Simulation summary

When Ru₂CuOI₆ (C2/m) is calculated with r2SCAN+rVV10, the magnetic moment is 0.00 μB/formula unit. When AuCuSe₄ (P2₁/m) is calculated with DFT-r2SCAN, the magnetic moment is 0.00 μB/formula unit. We ran DFT-r2SCAN on MgNiN (P42/mmc) and found that its net moment per formula unit is 1.0 μB. We ran DFT-r2SCAN on Be3AlN3 (P63/mmc) and found that its net moment per formula unit is 0.00 μB. We ran r2SCAN+U on FeVO3 (R-3) and found that its total spin moment is 3.0 μB/formula unit. When CuNi₃ (P4/mmm) is calculated with DFT-r2SCAN (remark: other calculations of this phase find no net moment), the net moment is 1.91 μB/formula unit. We ran DFT-r2SCAN on Nb₃C (Immm) and found that its magnetic moment per formula unit is 0.00 μB. When ThNpS2 (R-3m) is calculated with DFT-r2SCAN, the total magnetic moment is 4.0 μB/formula unit. When B1 barium telluride is calculated with DFT-PBE, the magnetic moment per formula unit is 0.00 μB. We ran DFT-r2SCAN on Ta3Ag2 (C2/m) and found that its net magnetic moment is 0.00 μB/formula unit. When hexagonal NiMg₂ is calculated with DFT-r2SCAN, the total spin moment is 0.00 μB per formula unit. We ran HSE06+D3 on HgAg₂SiTe₄ (I4̄2m) and found that its net moment per formula unit is 0.00 μB.